DFT results

- AgMgBi (C2/m, #12): DFT-PBEsol θD from the mean sound velocity 163.0 K
- ZnxMg1−xGeAs2 (x = 0.75) (I-42d, #122), random solid solution: DFT-r2SCAN alloy mixing energy E_mix 5.9 meV atom⁻¹, alloy interaction parameter 0.126 eV per shared site, ρ 5.00 g/cc, excess volume relative to Vegard's law 0.0 %
- SiC2N6H12F6 (C2/m, #12): r²SCAN+D4 net spin moment 0.00 μB/atom
- ThTe2I2 (P-1, #2): r²SCAN+rVV10 incompressibility 16 GPa
- SnCd3S4 (Pm, #6): HSE06+BSE 50th-percentile optical transition energy 4.519 eV
- SnBi (Fmmm, #69): r²SCAN+rVV10 mean Bader effective charge QB of Sn 0.04 e, mean Bader effective charge QB of Bi -0.04 e
- Ce2CdO2Se2 (P42/nmc, #137), temp. 600 K: DFT-r2SCAN median group velocity of heat-carrying phonons along the direction of highest thermal conductivity 1.7 km/s, τ_median of heat carriers along the axis of largest κ 3.8 ps
- Y3GaS6 (Cmc21, #36): the RPA on formation and cohesion (on r²SCAN's orbitals) cohesive energy in the random-phase approximation 5.23 eV atom⁻¹, RPA formation energy -2.04 eV atom⁻¹